## paralstonite barium calcium carbonate
r2SCAN+rVV10 results
unit cell volume: 393.3 Å³
number of atoms in the cell: 30

## cubic Laves phase HoRh2
BEEF-vdW results
conventional cell volume (24 atoms): 430.8 Å³
volume per atom: 17.95 Å³

## tetragonal calcium hydride iodide (CaHI) (P4/nmm, no. 129)
optB86b-vdW results
unit cell volume: 139.0 Å³
number of atoms in the cell: 6

## zinc-blende gallium phosphide
DFT-PBEsol results
volume of the conventional unit cell (8 atoms): 160.7 Å³
volume per atom: 20.09 Å³